GGA-PBEsol gives Ti4CN3 (#47) a unit cell volume (8 atoms) of 75.55 Å³. r²SCAN gives perovskite BaZrS3 a unit cell volume (Z = 4) of 503.2 Å³. EAM (force field) gives Ti2CuAl (#123) (remark: doubtful: it relaxed to a cell whose proportions differ from the given one's by over 8%) a unit cell volume (Z = 1) of 64.22 Å³ and a volume per atom of 16.06 Å³. DFT-LDA gives NaAlSnTeSe3 (#1) a unit cell volume of 203.6 Å³ and a number of atoms in the cell of 7. DFT-LDA gives Sc3VRu4 (#123) a unit cell volume of 118.5 Å³ and a number of atoms in the cell of 8. r²SCAN predicts that NaInPb (#129) has a unit cell volume (Z = 2) of 180.7 Å³. SevenNet-0 (machine-learned potential) gives TaNbO5 (#107) a unit cell volume of 272.7 Å³ and a number of atoms in the cell of 14. GGA-PBE gives La2O2(SO4) (#15) a unit cell volume of 506.2 Å³ and a number of atoms in the cell of 36.